DFT results

ordered SrCdSi₀.₂₅Ge₀.₇₅ (No. 107) was studied in SevenNet-0 (machine-learned potential), where its unit cell volume (24 atoms) equals 642.5 Å³.

Pd5BiSe2 (I4/mmm) was studied in r2SCAN+rVV10, where its unit cell volume (Z = 2) equals 302.1 Å³.

Within DFT (r2SCAN), 2H-BaCoO3 (P63/mmc) is found to have a unit cell volume (Z = 2) of 130.3 Å³.

Within SOGGA11, Hf₂TiSi₂ (No. 12) is found to have a volume of the conventional unit cell of 365.7 Å³, a number of atoms in the cell of 20 and a volume per atom of 18.28 Å³.

Within DFT (r2SCAN), CaNi4C (P6/mmm) is found to have a cell volume V of 144.1 Å³ and a number of formula units Z of 2.

Zr₅CdPb₃ (No. 193) was studied in DFT (r2SCAN), where its unit cell volume (Z = 2) equals 409.5 Å³ and its volume per atom equals 22.75 Å³.

orthorhombic BaI₂ (No. 62) was studied in DFT-PBE, where its cell volume V (Z = 4) equals 527.8 Å³.

Within DFT (r2SCAN), TiS2 (I-42d) is found to have a volume of the conventional unit cell of 310.0 Å³ and a number of formula units Z of 4.